Calculated properties

| Formula | Symmetry | Theory | Result |
|---|---|---|---|
| MgMoO3(SeO3) | P213, no. 198 | HSE06 hybrid DFT | cell volume (Z = 4) 558.0 Å³ |
| Hf3Nb3C4 | P3m1, no. 156 | r2SCAN meta-GGA | cell volume (Z = 1) 141.4 Å³; volume per atom 14.14 Å³ |